First-principles data

When Al5Ir2La (space group Immm) is calculated with r2SCAN, the La 5d partial density of states at the Fermi level per eV per La atom is 0.49, the La 4f partial density of states at the Fermi level per eV per La atom is 0.11, the Ir 5d partial density of states at the Fermi level per eV per Ir atom is 0.41 and the Al 3p partial density of states at the Fermi level per eV per Al atom is 0.30. When LaKSiO4 (space group Pnma) is calculated with HSE06, the theoretical band-gap energy is 6.47 eV. We ran PBEsol on Cd2HgSeTe2 (space group P3m1) and found that its lowest zone-center optical phonon frequency (negative if imaginary) is 22.09 1/cm, its κl,avg (300 K) is 1.889 W m-1 K-1, its in-plane (⊥ c) lattice thermal conductivity at 300 K is 1.980 W m-1 K-1, its κL,c(300 K) is 1.707 W m-1 K-1 and its isotopically pure lattice thermal conductivity κ_pure at 300 K, averaged over x, y and z is 1.900 W m-1 K-1. We ran r2SCAN on the (100) surface plane of Ag3Pt (space group I4/mmm) (6.1 Å slab) and found that its γ_surf is 1.27 J/m2. When Rh3Co (space group Pm-3m) is calculated with r2SCAN, the occupation n_3d per Co atom is 7.5, the Co 3d-band center vs. EF (occupied states) is -3.11 eV, the occupation n_4d per Rh atom is 8.2 and the Rh 4d-band center vs. EF (occupied states) is -2.98 eV. When Ga2TeSe2 (space group Cc) (at 300 kelvin) is calculated with r2SCAN+rVV10, the κ_lat is 2.9 W m-1 K-1, the lattice thermal conductivity κl in the absence of isotopic disorder is 2.9 W m-1 K-1, the lattice thermal conductivity κL for 100 nm grains is 1.7 W m-1 K-1, the lattice thermal diffusivity is 2.0 mm²/s, the isochoric heat capacity per unit volume is 1.44 MJ/(m³ K) and the heat-capacity-weighted anharmonic linewidth (% of frequency) is 1.3. When IrH2F6 (space group P21/c) is calculated with r2SCAN+rVV10 shifted to the HSE06 gap, the theoretical energy difference ΔE (absorption onset minus band gap) is 0.00 eV, the coefficient of direct absorption for 589 nm light is 0.00 per μm and the η_max of an ideal 0.5 μm thick solar cell (direct transitions only) is 8.7 %. When R-3c AlF3(11-20) on P4mm BaTiO3(110) is calculated with r2SCAN+rVV10, the work of separation per unit area is 1.45 J/m2, the minimum distance across the interface d_min is 1.82 Å and the interfacial dipole energy is 3.29 eV.